DFT results

Calculations on intermetallic Hf8CoPd3 [P4/mmm] with MACE-MPA-0 (machine-learned potential) yield a conventional cell volume of 228.7 Å³, a number of atoms in the cell of 12 and a volume per atom of 19.06 Å³. Calculations on 3R-Lu2CCl2 with r2SCAN+D3(BJ) yield a conventional cell volume (hexagonal axes) of 301.4 Å³ and a number of formula units Z of 3. Calculations on Pb2NbSnO6 [P4/mmm] with PBE yield a conventional cell volume (Z = 1) of 143.3 Å³ and a volume per atom of 14.33 Å³. With r2SCAN+rVV10, we obtain for Na6P4O10·4H2O [P-1] a conventional cell volume (32 atoms) of 351.7 Å³. With EAM (force field), we obtain for intermetallic PdAu [Pm-3m] a conventional cell volume of 32.18 Å³ and a number of atoms in the cell of 2. Calculations on intermetallic HoBi [Fm-3m] with r2SCAN+rVV10 yield a conventional cell volume (Z = 4) of 243.8 Å³. Calculations on Ba2ZrTiO6 [P4mm] with PET-MAD-S 1.6 (machine-learned potential) yield a conventional cell volume of 139.4 Å³, a number of atoms in the cell of 10 and a volume per atom of 13.94 Å³. Calculations on CuMnGaS3 (copper manganese gallium sulfide) [I-42d] with r2SCAN yield a conventional cell volume (Z = 8) of 932.2 Å³ and a volume per atom of 19.42 Å³. With PET-OMat-S (machine-learned potential), we obtain for VFeSb (vanadium iron antimonide) [P63/mmc] a conventional cell volume (Z = 2) of 88.75 Å³. Calculations on C3H9ClN2O2 [P21] with r2SCAN+rVV10 yield a conventional cell volume of 307.0 Å³ and a number of formula units Z of 2. Calculations on Mn2LiNa3Br4Cl4 [Pm] with MACE-MPA-0 (machine-learned potential) yield a conventional cell volume of 373.0 Å³, a number of formula units Z of 1 and a volume per atom of 26.64 Å³. With r2SCAN, we obtain for Mg2As2O7 [C2] a conventional cell volume (22 atoms) of 259.8 Å³. With r2SCAN, we obtain for ordered Na0.5Li0.5Cl [R-3m] a conventional cell volume (hexagonal axes) of 232.0 Å³ and a number of atoms in the cell of 12. Calculations on Gd2O3 (gadolinium oxide) [P6/mmm] with SevenNet-l3i5 (machine-learned potential) yield a conventional cell volume (Z = 1) of 98.28 Å³. With revPBE, we obtain for Al4TeSe2S [Cm] a conventional cell volume of 415.2 Å³, a number of formula units Z of 2 and a volume per atom of 25.95 Å³. With MACE-MPA-0 (machine-learned potential), we obtain for Zn2AsBr [R-3m] a conventional cell volume (hexagonal axes) of 253.2 Å³, a number of formula units Z of 3 and a volume per atom of 21.10 Å³. Calculations on ZrNi6Si6 (zirconium nickel silicide) [P6/mmm] with MACE-MPA-0 (machine-learned potential) yield a conventional cell volume (13 atoms) of 159.0 Å³. With PET-OMat-S (machine-learned potential), we obtain for vacancy-ordered double perovskite Cs2TeCl6 [Fm-3m] a conventional cell volume of 1279 Å³, a number of formula units Z of 4 and a volume per atom of 35.52 Å³. Calculations on CsCl-type AgLi [Pm-3m] with SevenNet-l3i5 (machine-learned potential) yield a conventional cell volume of 32.36 Å³ and a number of formula units Z of 1. With MS2, we obtain for Mg2NbN3 (magnesium niobium nitride) [C2/c] a conventional cell volume (Z = 8) of 495.4 Å³. With r2SCAN, we obtain for UH2Te [Pmmn] a conventional cell volume of 122.7 Å³ and a number of formula units Z of 2. With r2SCAN+D3(BJ)-ATM, we obtain for LaYBiTe (lanthanum yttrium bismuth telluride) [Cm] a conventional cell volume of 260.2 Å³, a number of formula units Z of 2 and a volume per atom of 32.52 Å³. With rev-vdW-DF2, we obtain for SbAs3 [Fdd2] a conventional cell volume of 772.2 Å³ and a number of atoms in the cell of 32. With TM, we obtain for intermetallic Nb5Cr [Cmmm] (remark: doubtful: the cell isn't fully relaxed) a conventional cell volume (12 atoms) of 201.3 Å³ and a volume per atom of 16.77 Å³. Calculations on intermetallic Au4Zn [I4/mmm] with r2SCAN+D4+SOC yield a conventional cell volume of 164.3 Å³, a number of formula units Z of 2 and a volume per atom of 16.43 Å³. Calculations on WMo2NbO8 [P2/m] with PBEsol yield a conventional cell volume (Z = 1) of 132.4 Å³. With r2SCAN, we obtain for CaMg3Ge2 (calcium magnesium germanide) [C2/m] a conventional cell volume (Z = 6) of 799.9 Å³. With r2SCAN+U, we obtain for MnSO4 [P-1] a conventional cell volume of 142.9 Å³, a number of atoms in the cell of 12 and a volume per atom of 11.91 Å³. Calculations on ScSi2 [Cmcm] with PET-OMAD-S (machine-learned potential) yield a conventional cell volume of 194.9 Å³, a number of atoms in the cell of 12 and a volume per atom of 16.24 Å³. With r2SCAN, we obtain for Ba2InBiO6 [R-3] a conventional cell volume (hexagonal axes) of 454.7 Å³ and a number of atoms in the cell of 30. Calculations on Hf2TaMoC4 (hafnium tantalum molybdenum carbide) [R-3m] with r2SCAN yield a conventional cell volume (hexagonal axes, 48 atoms) of 550.1 Å³. Calculations on PdCoCrSrP3 [Pnma] with r2SCAN yield a conventional cell volume (Z = 4) of 480.8 Å³.